Computed values

Y4GaBi (C2/c) | DFT-r2SCAN | mean atomic volume: 29 Å³/atom
Cu2HfS3 (C2/m) | DFT-r2SCAN | elastic stiffness constant C46: 1.2 GPa
C12H28Cs2MgN12O22 (P-1) | DFT-HSE06 | computed E_gap: 6.1 eV
Sn3I4Br2 (P-3m1) | r²SCAN+rVV10 shifted to the HSE06 gap | static index of refraction (electronic only): 2.51 | clamped-ion dielectric permittivity ε(∞): 6.31 | refractive index at a wavelength of 589 nm: 2.75 | Δn(λ → ∞): 0.071 | birefringence Δn at 589 nm: 0.083 | direct absorption edge (α = 1 μm⁻¹): 2.63 eV
Ca24Ru5ReO36 (P-3) | DFT-r2SCAN | bulk modulus B0: 119 GPa
CsGaUBr6 (P-31c) | DFT-HSE06 | computed E_gap: 2.6 eV
CSi3 (P-6m2) | GFN1-xTB (tight binding) (remark: without LO-TO splitting) | highest Γ-point phonon frequency: 675 cm-1
BaPtBi2 (Cmcm) | r²SCAN+rVV10 | plasma frequency: 3.65 eV | rms Fermi velocity ⟨v_F²⟩^(1/2): 7.04 ×10⁵ m/s | resistivity–mean free path product (ρλ): 26.9 ×10⁻¹⁶ Ω m² | plasma frequency along the direction where it is lowest: 2.32 eV | maximum Drude plasma frequency: 4.30 eV | product of resistivity and electron mean free path along the most favourable axis: 19.6 ×10⁻¹⁶ Ω m²
WMoRhIr (Pmmm) | DFT-r2SCAN | bulk modulus B0: 325 GPa
SrAlSi (P-6m2) | DFT-PBEsol | mean atomic volume: 24 Å³/atom
indium monobismuthide (P-6m2), uniaxial ε_[0001] = +2%, ε⊥ = 0 | DFT (LDA) (remark: doubtful: the k-mesh, or the interpolation on it, may be too coarse) | D(E) averaged from about 0.2 eV below to about 0.2 eV above EF: 0.549 states/eV per atom
Sr2Cu5Al5 (Cmmm) | DFT-r2SCAN | mean atomic volume: 18 Å³/atom
CoAs2Te2O10 (P-1) | r²SCAN+U | shortest As–O distance: 1.75 angstrom | shortest Te–O distance: 1.93 angstrom | shortest Co–O distance: 2.00 angstrom
Pd8Cu3Au8 (P-1) | DFT-r2SCAN | computed E_gap: 0.0 eV
Ni2I3Cl (C2/m) | r²SCAN+U+rVV10 | average Bader volume per Ni atom: 11.9 Å³ | average Bader volume per I atom: 38.8 Å³ | average Bader volume per Cl atom: 28.2 Å³
Y2AgF7 (R-3m) | DFT-r2SCAN | E above hull: 64 meV per atom | energy of cohesion: 5.49 eV atom⁻¹ | density: 4.76 g cm⁻³
MgZr2Rh2 (P4/mbm) | DFT-r2SCAN | principal component of the electric field gradient at the magnesium site: 2.32 ×10²¹ V/m² | EFG asymmetry parameter η at the Mg site: 0.00 | Mg quadrupolar coupling constant CQ (absolute value): 11.2 MHz | highest Mg NQR frequency: 3.35 MHz | principal component of the electric field gradient at the zirconium site: 4.97 ×10²¹ V/m² | EFG asymmetry parameter η at the Zr site: 0.83
C7H4BrNS (P21), at 1.5 GPa | r²SCAN+D3(BJ) | hole effective mass (harmonic mean over directions): 2.643 m0
C6H8ClNO (P2_1/c) | r²SCAN+rVV10 | average Bader volume per C atom: 9.7 Å³ | average Bader volume per H atom: 5.0 Å³ | average Bader volume per O atom: 15.7 Å³ | average Bader volume per N atom: 12.3 Å³ | average Bader volume per Cl atom: 35.3 Å³
PtTeO4 (I-4) | DFT-HSE06 | computed E_gap: 1.6 eV
Y4CBiSb (Cmcm) | r²SCAN+rVV10 | elastic stiffness constant C11: 124 GPa | elastic stiffness constant C12: 47.4 GPa | elastic stiffness constant C13: 32.7 GPa | elastic stiffness constant C22: 144 GPa | elastic stiffness constant C23: 47.5 GPa | elastic stiffness constant C33: 123 GPa
Ir3Ge7-type trimolybdenum heptaantimonide | PET-OMat-S (machine-learned potential) | mean atomic volume: 23 Å³/atom
Li3GaAs2 (Ibam) | DFT-r2SCAN | E above hull: 59 meV per atom | energy of cohesion: 2.89 eV atom⁻¹ | density: 3.70 g cm⁻³
Cs2TeCl (Cmcm) | r²SCAN+rVV10 | formation enthalpy: -1.6 eV atom⁻¹